DFT results

| Crystal | Space group | Method | Result |
|---|---|---|---|
| trigonal Cs₂PtF₆ | P3̄m1, #164 | PBE0 | unit-cell volume (Z = 1) 177.2 Å³; volume per atom 19.69 Å³ |
| NaCl-type ScSe | - | LDA | unit-cell volume 152.6 Å³; number of atoms in the cell 8 |
| monoclinic ordered ZnS₀.₂₅Se₀.₇₅ | Cm, #8 | r2SCAN | unit-cell volume (16 atoms) 350.5 Å³ |
| Si | I-43m | LDA | unit-cell volume 1007 Å³; number of atoms in the cell 46 |
| trigonal Tl₃PbNi₂F₉ | P3̄m1, #164 | r²SCAN+U | unit-cell volume 239.6 Å³; number of atoms in the cell 15; volume per atom 15.97 Å³ |
| cubic Ag₇In | Fm3̄m, #225 | r2SCAN | unit-cell volume 569.5 Å³; number of atoms in the cell 32; volume per atom 17.80 Å³ |
| rhombohedral BaPdCuGa | R3m, #160 | r²SCAN+SOC | unit-cell volume (hexagonal axes) 280.1 Å³; number of atoms in the cell 12 |
| monoclinic FePSe | P2₁/c, #14 | r2SCAN | unit-cell volume 173.3 Å³; number of formula units Z 4 |